According to r2SCAN+rVV10, KTi2Se4 (P2/m) has a Ti–Se nearest-neighbor distance of 2.56 angstrom and a K–Se nearest-neighbor distance of 3.24 angstrom.
According to r²SCAN, Y2MnCoSi2 (P-4m2, no. 115) has a Co–Si nearest-neighbor distance of 2.44 angstrom, a Mn–Si nearest-neighbor distance of 2.44 angstrom and an Y–Si nearest-neighbor distance of 2.95 angstrom.
At the r2SCAN+rVV10 level, Sr3Bi2O (Cmcm) shows a Sr–O nearest-neighbor distance of 2.31 angstrom and a Sr–Bi nearest-neighbor distance of 3.48 angstrom.
At the r²SCAN level, Ta6Nb5Pt (Immm, no. 71) shows a Ta–Nb nearest-neighbor distance of 2.80 angstrom and a Ta–Pt nearest-neighbor distance of 2.84 angstrom.
According to r²SCAN, LaRuCuGa2 (P4/nmm) has a Cu–Ga nearest-neighbor distance of 2.49 angstrom, a Ru–Ga nearest-neighbor distance of 2.49 angstrom and a La–Ru nearest-neighbor distance of 3.12 angstrom.
At the r²SCAN level, Y4N3S (R-3m, no. 166) shows an Y–N nearest-neighbor distance of 2.37 angstrom and an Y–S nearest-neighbor distance of 2.78 angstrom.
At the r²SCAN level, Cr3SiB4 (Pmmm, no. 47) shows a closest B–B contact distance of 1.72 angstrom, a Si–B nearest-neighbor distance of 2.10 angstrom and a Cr–B nearest-neighbor distance of 2.16 angstrom.
At the r2SCAN+rVV10 level, Tl3NdDy2Te6 (C2/m) shows a Dy–Te nearest-neighbor distance of 3.08 angstrom, a Nd–Te nearest-neighbor distance of 3.16 angstrom and a Tl–Te nearest-neighbor distance of 3.39 angstrom.
At the r2SCAN+rVV10 level, Cs2Ag2NpSe4 (C2/m, no. 12) shows an Ag–Se nearest-neighbor distance of 2.64 angstrom, a Np–Se nearest-neighbor distance of 2.83 angstrom and a Cs–Se nearest-neighbor distance of 3.59 angstrom.
At the r2SCAN+U level, Li7UO6 (R3) shows a Li–O nearest-neighbor distance of 1.86 angstrom and a U–O nearest-neighbor distance of 2.14 angstrom.
According to r²SCAN, PtCuSn2 (P-3m1, no. 164) has a Pt–Cu nearest-neighbor distance of 2.63 angstrom and a Cu–Sn nearest-neighbor distance of 2.72 angstrom.
According to r²SCAN, TlB3O5 (C2/c, no. 15) has a B–O nearest-neighbor distance of 1.36 angstrom and a Tl–O nearest-neighbor distance of 2.69 angstrom.
At the r2SCAN+rVV10 level, NaPbBiO3 (P21/m, no. 11) shows a Bi–O nearest-neighbor distance of 2.10 angstrom, a Pb–O nearest-neighbor distance of 2.23 angstrom and a Na–O nearest-neighbor distance of 2.33 angstrom.
According to r2SCAN+rVV10, Na3Ce3SnS8 (R-3m, no. 166) has a Sn–S nearest-neighbor distance of 2.64 angstrom, a Ce–S nearest-neighbor distance of 2.82 angstrom and a Na–S nearest-neighbor distance of 2.90 angstrom.
According to r²SCAN, Nb2MnIn (P4/mmm, no. 123) has a Nb–Mn nearest-neighbor distance of 2.85 angstrom and a closest In–In contact distance of 2.91 angstrom.
At the r²SCAN level, K3GdF6 (P21/c, no. 14) shows a Gd–F nearest-neighbor distance of 2.21 angstrom and a K–F nearest-neighbor distance of 2.56 angstrom.
According to r²SCAN, CaPdGe (P-62m) has a Pd–Ge nearest-neighbor distance of 2.68 angstrom and a Ca–Pd nearest-neighbor distance of 2.91 angstrom.
According to r2SCAN+U, CoSb2O6 (P-31m, no. 162) has a Sb–O nearest-neighbor distance of 1.99 angstrom and a Co–O nearest-neighbor distance of 2.17 angstrom.
At the r²SCAN level, Li14Mn2Se9 (P-3, no. 147) shows a Mn–Se nearest-neighbor distance of 2.52 angstrom and a Li–Se nearest-neighbor distance of 2.55 angstrom.
At the r²SCAN level, Y2O2Se (P63/mmc, no. 194) shows an Y–O nearest-neighbor distance of 2.28 angstrom and an Y–Se nearest-neighbor distance of 2.98 angstrom.
At the r²SCAN level, La2Fe5Si4 (Fmmm, no. 69) shows a Fe–Si nearest-neighbor distance of 2.31 angstrom and a La–Si nearest-neighbor distance of 3.16 angstrom.
At the r²SCAN level, Ti2Cr4C3As3 (C2/c, no. 15) shows a Cr–C nearest-neighbor distance of 2.08 angstrom, a Ti–C nearest-neighbor distance of 2.15 angstrom and a Cr–As nearest-neighbor distance of 2.54 angstrom.
At the r²SCAN level, Er(SeO3)Cl (Pnma, no. 62) shows a Se–O nearest-neighbor distance of 1.67 angstrom, an Er–O nearest-neighbor distance of 2.17 angstrom and an Er–Cl nearest-neighbor distance of 2.70 angstrom.
At the r2SCAN+rVV10 level, C28H24Cu2N6O12 (P-1, no. 2) shows a Cu–O nearest-neighbor distance of 1.93 angstrom.